Computed values

Crystal, Space group, Theory, Result
Y2GaPb5, "P4/mmm, No. 123", r2SCAN meta-GGA, volume of the conventional unit cell (Z = 1) 217.1 Å³; volume per atom 27.14 Å³
HZO, "P21/c, No. 14", MACE-MPA-0 (machine-learned potential), volume of the conventional unit cell 156.4 Å³; number of atoms in the cell 12
hafnium titanate, "Pmc21, No. 26", DFT (PBEsol), volume of the conventional unit cell (12 atoms) 219.4 Å³
Ta4N5, "I4/m, No. 87", PET-OMAD-S (machine-learned potential), volume of the conventional unit cell 198.1 Å³; number of formula units Z 2
cobalt, "Fd-3m, No. 227", DFT (PBEsol), volume of the conventional unit cell (24 atoms) 263.6 Å³
YMnInS3, "Pnma, No. 62", r2SCAN meta-GGA, volume of the conventional unit cell (24 atoms) 544.1 Å³
manganese metasilicate, "R-3, No. 148", DFT (PBEsol), volume of the conventional unit cell (hexagonal axes) 281.6 Å³; number of atoms in the cell 30
Hg2Mg3Te5, "R3m, No. 160", DFT (PBEsol), volume of the conventional unit cell (hexagonal axes) 1016 Å³; number of formula units Z 3
Mg2BeHgZn2Te3S3, "P1, No. 1", r2SCAN meta-GGA, volume of the conventional unit cell (Z = 1) 299.4 Å³
CdI2-type hafnium disulfide, -, r²SCAN+rVV10, volume of the conventional unit cell (Z = 1) 66.73 Å³; volume per atom 22.24 Å³
germanium monosulfide, "I4/m, No. 87", r²SCAN+rVV10, volume of the conventional unit cell 393.8 Å³; number of atoms in the cell 16
MgHfCu4, "F-43m, No. 216", PET-MAD-S 1.6 (machine-learned potential), volume of the conventional unit cell 338.5 Å³; number of atoms in the cell 24; volume per atom 14.10 Å³